First-principles data

Task: estimate the r2SCAN meta-GGA result for sodium tetrathioantimonate (Na3SbS4) (space group No. 161).
Answer: unit cell volume (hexagonal axes) 1140 Å³ and number of atoms in the cell 48

Q: What does r2SCAN meta-GGA give for Cr1 Fe2 Mg1 O6 (space group No. 33)?
A: The unit cell volume is 410.0 Å³ and the number of formula units Z is 4.

Task: estimate the PET-OMAD-S+D3(BJ) (machine-learned potential) result for Mo1 Se3 Te1 W1 (space group No. 31).
Answer: unit cell volume 238.1 Å³, number of formula units Z 2 and volume per atom 19.84 Å³

Task: estimate the PET-OMat-S (machine-learned potential) result for Ba4 I2 S1 Te1 (space group No. 10).
Answer: unit cell volume 333.0 Å³ and number of formula units Z 1